r2SCAN+rVV10 predicts that C28H38Cl2Cu2N2P2PtS2 in P-1, No. 2 has an electrons per atom (filled shells, S 3p) of 3.8, a band centre from the valence band top (filled shells, S 3p) of -3.24 eV, an electrons per atom (filled shells, Cl 3p) of 5.6 and a band centre from the valence band top (filled shells, Cl 3p) of -3.36 eV.